Compound, Space group, Functional, Result
C20H16Br2, No. 2, vdW-DF2, directionally averaged hole effective mass (harmonic mean) 4.792 m_e
Au1 Ba1 Cu1 Sn2, No. 119, DFT-r2SCAN, ρλ figure of merit along the worst transport axis 16.5 ×10⁻¹⁶ Ω m²
Ag1 Cd1 F6 La1, No. 102, r²SCAN + spin-orbit coupling, magnitude of the valence-band spin splitting 0.00 meV; spin splitting Δ_CB 0.00 meV
Cu1 K2 Ni1 O4, No. 31, r²SCAN+U, V/N 17.2 Å³ per atom